Computed values

Task: estimate the r2SCAN+rVV10 result for BaCuSbTe3 [P21/m].
Answer: hole mass along the b-axis 0.31 m0, a-axis hole effective mass 18 m0 and out-of-plane hole effective mass (⊥ ab) 24 m0

Task: estimate the r2SCAN+rVV10 result for Cs₂LiLuAs₂ [Ibam, #72].
Answer: a-axis hole effective mass 0.55 m0, c-axis hole effective mass 0.82 m0 and hole mass along the b-axis 18 m0

Task: estimate the r2SCAN result for Tl3MgCd2F9 [P-3m1].
Answer: effective hole mass parallel to the ab plane 2.2 m0 and c-axis hole effective mass 2.2 m0

Task: estimate the r2SCAN result for Zn₂InGaO₅ [Cm, #8].
Answer: a-axis hole effective mass 27 m0 and hole mass along the b-axis 38 m0